First-principles data

SnGe4Si (space group C2) was studied in revPBE, where its volume of the unit cell equals 557.6 Å³, its number of atoms in the cell equals 24 and its volume per atom equals 23.24 Å³.

Within PET-MAD-S 1.6 (machine-learned potential), Ba2Sr2SiGe (space group P-4m2, tetragonal) is found to have a volume of the unit cell of 238.4 Å³ and a number of formula units Z of 1.

Within DFT (r2SCAN), Pd3AsSe2S3 (space group P212121, orthorhombic) is found to have a volume of the unit cell (36 atoms) of 697.3 Å³.

B2PN (space group P-4m2, tetragonal) was studied in DFT (PBE), where its volume of the unit cell (Z = 1) equals 35.13 Å³.

Within DFT (PBE), RuCoSi4 (space group R-3m) is found to have a volume of the unit cell (hexagonal axes) of 509.0 Å³ and a number of atoms in the cell of 36.

SbAsAg2Se4 (space group P2/m, monoclinic) was studied in DFT (PBEsol), where its volume of the unit cell (Z = 1) equals 173.5 Å³.

BaLaAsSe (space group R3m, rhombohedral) was studied in DFT (PBEsol), where its volume of the unit cell (hexagonal axes) equals 380.8 Å³ and its number of atoms in the cell equals 12.

Within SevenNet-l3i5 (machine-learned potential), YCo3B2 (space group P6/mmm, hexagonal) is found to have a volume of the unit cell (6 atoms) of 65.70 Å³.

Al3Nb3N8 (space group P-6, hexagonal) was studied in DFT (LDA), where its volume of the unit cell (Z = 1) equals 188.6 Å³.

Within OFR2, NbSi4C5 (space group P3m1) is found to have a volume of the unit cell (10 atoms) of 111.9 Å³ and a volume per atom of 11.19 Å³.

Within DFT (r2SCAN), Li2Mn2As2H (space group I4/mmm, tetragonal) is found to have a volume of the unit cell (Z = 2) of 203.7 Å³ and a volume per atom of 14.55 Å³.

Ga3In2As4Sb (space group Cm, monoclinic) was studied in hybrid DFT (HSE06), where its volume of the unit cell equals 524.0 Å³ and its number of formula units Z equals 2.

Within r2SCAN+D3(BJ), BiTaO4 (space group Cm, monoclinic) is found to have a volume of the unit cell of 181.3 Å³ and a number of atoms in the cell of 12.

La3Se2S (space group P-3m1) was studied in r2SCAN+rVV10, where its volume of the unit cell (Z = 1) equals 162.7 Å³.

Within PET-OMAD-S (machine-learned potential), In2AlGa3As4Sb2 (space group P1) is found to have a volume of the unit cell of 316.3 Å³ and a number of atoms in the cell of 12.

Within PET-OMAD-S (machine-learned potential), Pb3Si5 (space group R3m, rhombohedral) is found to have a volume of the unit cell (hexagonal axes, Z = 3) of 643.9 Å³.

Within PET-OMat-S (machine-learned potential), Si7C (space group P-43m, cubic) is found to have a volume of the unit cell (Z = 1) of 140.1 Å³ and a volume per atom of 17.52 Å³.

BeSO4 (space group F-43m, cubic) was studied in MACE-MPA-0 (machine-learned potential), where its volume of the unit cell equals 360.2 Å³, its number of formula units Z equals 4 and its volume per atom equals 15.01 Å³.

Within DFT (PBEsol), NiBiTe (space group P3m1, trigonal) is found to have a volume of the unit cell of 68.93 Å³ and a number of atoms in the cell of 3.

Within DFT (r2SCAN), Ag6Zn7 (space group I4/mmm) is found to have a volume of the unit cell (26 atoms) of 399.6 Å³.

Within DFT (r2SCAN), Rb2LuSi4O10F (space group P21/m, monoclinic) is found to have a volume of the unit cell (72 atoms) of 1098 Å³.

Within DFT (PBEsol), ordered Nb0.2Ta0.8 (space group I4/mmm, tetragonal) is found to have a volume of the unit cell (10 atoms) of 176.2 Å³.

Within DFT (r2SCAN), NdRh3Si2 (space group P6/mmm, hexagonal) is found to have a volume of the unit cell of 97.80 Å³ and a number of formula units Z of 1.

Within DFT (PBEsol), BaSr3PBr5 (space group Imm2, orthorhombic) is found to have a volume of the unit cell of 680.1 Å³ and a number of atoms in the cell of 20.